Computed values

When SrPbBr₄ (P2/m) is calculated with r2SCAN+rVV10, the mh* at 18° from [101] is 0.60 m0, the m* of holes at 20° from the a-axis is 3.5 m0 and the hole effective mass along the b axis is 5.4 m0.

We ran r2SCAN on BiInV₂O₈ (P3̄m1) and found that its hole effective mass mh* in the (001) plane is 7.5 m0 and its m*h,∥c is 0.99 m0.